Calculated properties

LiBaScS<sub>3</sub> in Cmcm by r²SCAN + SOC -> valence spin splitting 0.00 meV, valence spin splitting coefficient α 0.00 eV Å, conduction spin splitting 0.00 meV, conduction spin splitting coefficient α 0.00 eV Å
RbLaTeSe in R3m by r²SCAN + SOC -> valence spin splitting 0.00 meV, conduction spin splitting 0.00 meV, conduction spin splitting coefficient α 0.05 eV Å
InGeNbO6 in P42nm by r²SCAN + SOC -> valence spin splitting 0.00 meV, conduction spin splitting 0.00 meV
(NH<sub>4</sub>)<sub>2</sub>BeF<sub>4</sub> in Pnma by r²SCAN + SOC -> valence spin splitting 0.00 meV, valence spin splitting coefficient α 0.00 eV Å, conduction spin splitting 0.00 meV, conduction spin splitting coefficient α 0.00 eV Å